rev-vdW-DF2 gives ReKCl$_6$ (R$\bar{3}$, #148) (remark: another spin order may be lower) a total spin moment of 2.0 μB/formula unit.

r²SCAN gives BiMn$_2$Sr$_2$As$_3$ (Pm, #6) a total spin moment per formula unit of 0.00 μB.

r²SCAN+U predicts that SrAmHfTiO6 (F-43m) has a magnetic moment per formula unit of 7.0 μB.

r²SCAN gives Na8WO6 (R-3) a net moment per formula unit of 0.00 μB.

HSE gives Co$_5$Ge (P2/m, #10) (remark: another spin order may be lower) a net magnetic moment of 8.86 μB/formula unit.

r²SCAN+rVV10 predicts that Be$_2$Si$_2$C$_3$ (I$\bar{4}$m2, #119) has a magnetic moment of 0.00 μB per formula unit.

GGA-PBE predicts that Fe3Cr2O7F7 (P-1) has a magnetic moment of 0.00 μB/formula unit.

r²SCAN+rVV10 predicts that ZnBe2MoN4 (I-4) has a total magnetic moment per formula unit of 0.00 μB.

r²SCAN predicts that TiMnO$_3$-II (remark: not the ground state) has a magnetic moment per formula unit of 5.0 μB.

r²SCAN predicts that CH2N2 (P21) has a total magnetic moment per formula unit of 0.00 μB.

r²SCAN predicts that Ba4(CN2)N2 (Pnma) has a total magnetic moment per formula unit of 0.00 μB.

r²SCAN+U predicts that Fe14O15 (P-1) has a net magnetic moment of 0.00 μB/formula unit.

r²SCAN gives Fe$_3$Ba$_2$KO$_6$ (Fmmm, #69) a magnetic moment of 0.00 μB/formula unit.

r²SCAN predicts that AlTi$_6$Si (P$\bar{6}$m2, #187) has a net moment per formula unit of 0.00 μB.

PBEsol+SOC predicts that CrMnTiO$_6$ (P312, #149) (remark: not the ground state) has a net moment of 5.00 μB/formula unit.

B3LYP predicts that GaPO$_4$ (C222$_1$, #20) has a magnetic moment per formula unit of 0.00 μB.